Calculated properties

Task: estimate the DFT-PBEsol result for monoclinic Cu₅Rh (space group P2/m, #10).
Answer: cell volume 70.75 Å³, number of atoms in the cell 6 and volume per atom 11.79 Å³

Task: estimate the DFT-r2SCAN result for triclinic Pt₄Ge (space group P-1, #2).
Answer: conventional cell volume 153.6 Å³, number of formula units Z 2 and volume per atom 15.36 Å³

Q: What does DFT-r2SCAN give for cubic Pt₄YbGe₁₂ (space group Im-3, #204)?
A: The volume of the unit cell (Z = 2) is 645.3 Å³.

Q: What does optB88-vdW give for tetragonal AlTa₃ (space group P4/mmm, #123)?
A: The cell volume (Z = 1) is 70.23 Å³.

Task: estimate the DFT-r2SCAN result for monoclinic AlNiLa (space group C2/m, #12).
Answer: conventional cell volume (12 atoms) 250.5 Å³

Q: What does DFT-PBEsol give for cubic GaAuScY (space group P-43m, #215)?
A: The unit cell volume is 327.8 Å³ and the number of formula units Z is 4.

Task: estimate the DFT-r2SCAN result for monoclinic Pd₄CoB (space group C2/m, #12).
Answer: unit cell volume (24 atoms) 318.2 Å³

Task: estimate the r²SCAN+U result for triclinic Co₄Li₇O₁₁ (space group P1, #1).
Answer: cell volume V (22 atoms) 174.0 Å³

Q: What does RPBE give for Ca2Sc2CAs2 (space group P-6m2)?
A: The unit cell volume (Z = 1) is 168.4 Å³.

Q: What does DFT-PBEsol give for Zn2GeSe4 (space group I-42d)?
A: The unit cell volume is 643.3 Å³ and the number of formula units Z is 4.

Q: What does BEEF-vdW give for Ni2CuAl5 (space group Pm)?
A: The unit cell volume is 109.5 Å³ and the number of atoms in the cell is 8.

Task: estimate the DFT-r2SCAN result for pyrochlore Sn₂Pr₂O₇.
Answer: unit cell volume (88 atoms) 1214 Å³